compound & space group & case & functional & result \\
\hline
Li2Ga7 & Cm & - & r2SCAN shifted to the HSE06 gap & calculated excess of the optical onset over the energy gap 0.59 eV; direct-transition absorption onset at α = 10 × 10⁴ cm⁻¹ 1.24 eV; direct absorption coefficient at 589 nm 59 per μm; ideal solar cell efficiency η (thickness L = 0.5 μm, direct absorption) 4.5 % \\
rhombohedral GeAs$_2$Te$_4$ & R$\bar{3}$m, rhombohedral & (10$\bar{1}$10) surface, outermost layer Te, subsurface As, from the bulk band edges & HSE06 & surface ionization energy 4.6 eV \\
tetragonal Sc$_5$Pt$_2$As & I4/mcm, tetragonal & - & r2SCAN & maximum ρλ over the transport axes 39.8 ×10⁻¹⁶ Ω m² \\
oP10-FeB$_4$ & - & (1 0 0) surface, outermost layer a half-occupied layer of Fe, subsurface B & r2SCAN & mean of the two principal surface stresses (tension positive) 2.9 N/m \\
monoclinic Ag$_2$Ga$_2$TeSe$_3$ & C2, monoclinic & F on the Se site, growth environment most conducive to this defect, lattice site 4c (0.25, 0.23, 0.29) & r2SCAN+rVV10 with HSE06 band edges & energy of defect formation with the Fermi level at the gap centre 1.50 eV \\
AgCd2InS4 & I-42m & - & r2SCAN+rVV10 & specific heat c at room temperature 0.321 kJ/(kg K) \\
YGaAl2 & P4/mmm & - & r2SCAN & bulk modulus B 77 GPa \\
SrPtP2 & Cmcm & - & r2SCAN & nearest-neighbour spacing d(P–P) 2.21 Å; shortest Pt–P distance 2.40 Å; shortest Sr–P distance 3.08 Å \\
orthorhombic Sr$_2$GaN & Cmcm, orthorhombic & - & r2SCAN & bulk modulus B 40 GPa \\
orthorhombic Ti$_2$Te & Cmcm, orthorhombic & - & r2SCAN & 3d orbital population per Ti atom (occupied states) 3.1; centroid of the occupied Ti 3d PDOS (E$_F$ = 0) -1.48 eV; 5s orbital population per Te atom (occupied states) 1.7; centroid of the occupied Te 5s PDOS (E$_F$ = 0) -13.20 eV; 5p orbital population per Te atom (occupied states) 4.3; centroid of the occupied Te 5p PDOS (E$_F$ = 0) -5.14 eV \\
trigonal Zr$_6$CN$_2$ & P$\bar{3}$1m, trigonal & - & HSE06 & calculated band gap 0.0 eV \\
stannite Cu₂ZnGeS₄ & #121 & antimony on the germanium site (Sb_Ge), Δμ at the growth limit of lowest defect ΔH_f & r2SCAN with HSE06 band edges & energy of defect formation with the Fermi level at the gap centre 1.50 eV \\